At the MACE-MPA-0 (machine-learned potential) level, tetragonal FeCoAl₂ (I4₁/amd) shows a bulk modulus of 174 GPa.